DFT results

| Formula | Space group | Method | Unit cell volume [Å³] | Number of formula units Z |
|---|---|---|---|---|
| Cs₂AgIrCl₆ | Fm3̄m | HSE06 hybrid DFT | 1092 | 4 |